Computed values

formula & space group & method & result \\
\hline
ScCo4Cu & F-43m & r2SCAN & plasma frequency 4.44 eV; rms Fermi velocity 3.63 ×10⁵ m/s; resistivity times mean free path 10.7 ×10⁻¹⁶ Ω m²; spin polarisation of current 30 % \\
Rb$_{2}$MgTlSb$_{2}$ & Ibam, orthorhombic & r²SCAN+rVV10 & plasma frequency 2.16 eV; rms Fermi velocity 6.84 ×10⁵ m/s; resistivity times mean free path 73.6 ×10⁻¹⁶ Ω m²; lowest plasma frequency 0.07 eV; highest plasma frequency 3.03 eV; resistivity times mean free path along best axis 38.1 ×10⁻¹⁶ Ω m² \\
Cu$_{6}$In & R-3, rhombohedral & r2SCAN & plasma frequency 7.79 eV; rms Fermi velocity 9.83 ×10⁵ m/s; resistivity times mean free path 8.50 ×10⁻¹⁶ Ω m²; lowest plasma frequency 7.18 eV; highest plasma frequency 8.08 eV; resistivity times mean free path along best axis 8.29 ×10⁻¹⁶ Ω m² \\
Ni$_{21}$InB$_{20}$ & Pm-3m, cubic & r2SCAN & plasma frequency 2.48 eV; rms Fermi velocity 2.20 ×10⁵ m/s; resistivity times mean free path 18.7 ×10⁻¹⁶ Ω m² \\
LaScAgIn & F-43m, cubic & r2SCAN & plasma frequency 2.47 eV; rms Fermi velocity 2.74 ×10⁵ m/s; resistivity times mean free path 24.1 ×10⁻¹⁶ Ω m² \\
Ti$_{3}$VN$_{4}$ & Cmmm, orthorhombic & r2SCAN & plasma frequency 3.31 eV; rms Fermi velocity 3.52 ×10⁵ m/s; resistivity times mean free path 16.8 ×10⁻¹⁶ Ω m²; lowest plasma frequency 3.20 eV; highest plasma frequency 3.46 eV; resistivity times mean free path along best axis 15.2 ×10⁻¹⁶ Ω m² \\
LaCoAg & C2/m, monoclinic & r2SCAN & plasma frequency 1.85 eV; rms Fermi velocity 2.29 ×10⁵ m/s; resistivity times mean free path 35.6 ×10⁻¹⁶ Ω m²; lowest plasma frequency 1.53 eV; highest plasma frequency 2.20 eV; resistivity times mean free path along best axis 26.1 ×10⁻¹⁶ Ω m² \\
Hf$_{4}$MoPd & P4/mmm, tetragonal & r2SCAN & plasma frequency 4.31 eV; rms Fermi velocity 3.45 ×10⁵ m/s; resistivity times mean free path 9.90 ×10⁻¹⁶ Ω m²; lowest plasma frequency 3.44 eV; highest plasma frequency 4.69 eV; resistivity times mean free path along best axis 8.23 ×10⁻¹⁶ Ω m² \\
Mg$_{2}$Ir$_{12}$P$_{7}$ & P-6, hexagonal & r2SCAN & plasma frequency 1.96 eV; rms Fermi velocity 2.12 ×10⁵ m/s; resistivity times mean free path 31.3 ×10⁻¹⁶ Ω m²; lowest plasma frequency 1.50 eV; highest plasma frequency 2.65 eV; resistivity times mean free path along best axis 18.2 ×10⁻¹⁶ Ω m² \\
LaNiAuSn$_{2}$ & P4/nmm, tetragonal & r2SCAN & plasma frequency 4.67 eV; rms Fermi velocity 7.05 ×10⁵ m/s; resistivity times mean free path 16.6 ×10⁻¹⁶ Ω m²; lowest plasma frequency 3.85 eV; highest plasma frequency 5.03 eV; resistivity times mean free path along best axis 14.1 ×10⁻¹⁶ Ω m² \\
Y$_{2}$Co$_{4}$GaGe$_{3}$ & P-4m2, tetragonal & r2SCAN & plasma frequency 2.33 eV; rms Fermi velocity 2.13 ×10⁵ m/s; resistivity times mean free path 21.1 ×10⁻¹⁶ Ω m²; lowest plasma frequency 1.85 eV; highest plasma frequency 2.54 eV; resistivity times mean free path along best axis 18.6 ×10⁻¹⁶ Ω m² \\
Ba$_{4}$Bi$_{3}$FeO$_{12}$ & Im-3m, cubic & r²SCAN+U & plasma frequency 2.35 eV; rms Fermi velocity 5.46 ×10⁵ m/s; resistivity times mean free path 51.8 ×10⁻¹⁶ Ω m²; spin polarisation of current 13 % \\